Computed values

Formula & Space group & Functional & Result \\
\hline
Ga4Y3Si2 & C2/m & r2SCAN & C46 -2.3 GPa \\
VTi2Mg3N6 & P-1 & r2SCAN & C11 418 GPa; C12 49.3 GPa; C13 91.1 GPa; C22 405 GPa; C23 118 GPa; C33 352 GPa \\
NiMo4V5 & P4/mmm & r2SCAN & C11 378 GPa; C12 160 GPa; C13 146 GPa; C33 366 GPa; C44 44.2 GPa; C66 54.3 GPa \\
SnRh2Si & Pmmn & r2SCAN & C11 234 GPa; C12 124 GPa; C13 149 GPa; C22 336 GPa; C23 86.9 GPa; C33 229 GPa \\
CaIrGaSn & Cmc21 & r2SCAN & C44 41.6 GPa; C55 72.4 GPa; C66 35.0 GPa \\
Sn4In5Sr2 & C2/m & r2SCAN & C46 -4.4 GPa \\
Cr2AlC (chromium aluminum carbide) & R-3m & r2SCAN & C11 279 GPa; C12 101 GPa; C13 61.5 GPa; C33 308 GPa; C44 96.4 GPa; C14 21.7 GPa \\
C9H16O5Si2 & C2/c & r2SCAN+rVV10 & C44 3.4 GPa; C55 6.9 GPa; C66 8.7 GPa; C15 -2.6 GPa; C25 1.2 GPa; C35 4.1 GPa \\
Zn5Ca & P6/mmm & r2SCAN & C11 122 GPa; C12 46.4 GPa; C13 37.9 GPa; C33 176 GPa; C44 52.6 GPa \\
Ga3MnMg2 & Cmcm & r2SCAN & C44 46.2 GPa; C55 33.5 GPa; C66 39.3 GPa \\
WTa3Zr2 & R-3m & r2SCAN & C11 221 GPa; C12 127 GPa; C13 146 GPa; C33 265 GPa; C44 43.6 GPa; C14 10.4 GPa \\
Y2LaSb2 & P4/mbm & r2SCAN+rVV10 & C11 129 GPa; C12 37.4 GPa; C13 29.9 GPa; C33 116 GPa; C44 36.8 GPa; C66 46.2 GPa \\
XeF3 & P21/c & r2SCAN+rVV10 & C44 6.1 GPa; C55 11.7 GPa; C66 13.3 GPa; C15 4.2 GPa; C25 0.0 GPa; C35 -0.5 GPa \\
Ag4YSr3 & P4/mmm & r2SCAN & C11 57.9 GPa; C12 29.4 GPa; C13 25.5 GPa; C33 60.1 GPa; C44 16.7 GPa; C66 19.9 GPa \\
Al3Ga6Mg & P21/m & r2SCAN & C44 19.7 GPa; C55 10.3 GPa; C66 13.3 GPa; C15 3.8 GPa; C25 -0.9 GPa; C35 -0.5 GPa \\
Ni5CaGe2 & Immm & r2SCAN & C44 43.9 GPa; C55 97.4 GPa; C66 62.0 GPa \\
RuCoMg2Ge2 & Ibam & r2SCAN & C44 41.3 GPa; C55 74.1 GPa; C66 40.7 GPa \\
Rh2Mg3Ca2 & C2/m & r2SCAN & C44 44.2 GPa; C55 24.6 GPa; C66 30.7 GPa; C15 -0.5 GPa; C25 6.0 GPa; C35 8.2 GPa \\
Ga2CuY & Cmcm & r2SCAN & C44 62.8 GPa; C55 50.7 GPa; C66 58.3 GPa \\
Sn5RhBa & P4/mmm & r2SCAN & C11 109 GPa; C12 34.5 GPa; C13 40.2 GPa; C33 97.2 GPa; C44 34.3 GPa; C66 40.9 GPa \\
Mo5WTa6 & Immm & r2SCAN & C11 344 GPa; C12 170 GPa; C13 218 GPa; C22 392 GPa; C23 170 GPa; C33 345 GPa \\
BiLaCa2O6 & P21/c & r2SCAN & C44 49.2 GPa; C55 52.2 GPa; C66 56.8 GPa; C15 6.4 GPa; C25 14.7 GPa; C35 -12.8 GPa \\
Cu(IO3)2·2H2O & P21/c & r2SCAN+rVV10 & C11 66.1 GPa; C12 19.4 GPa; C13 28.3 GPa; C22 40.7 GPa; C23 29.3 GPa; C33 77.2 GPa \\
Ni4NbZr4P4 & I4/m & r2SCAN & C11 306 GPa; C12 116 GPa; C13 135 GPa; C33 300 GPa; C44 118 GPa; C66 101 GPa \\